Computed values

[DFT-r2SCAN] ordered VW₁.₅Mo₁.₅ (space group Immm, orthorhombic): C_abs/V of a small sphere in water (400–700 nm) = 11 μm²/μm³, C_abs/V of a small sphere in water (700–1350 nm) = 3.9 μm²/μm³
[DFT-r2SCAN] Fe2Ru3RhSn2 (space group Amm2): shear modulus G = 30 GPa, Young's modulus = 85 GPa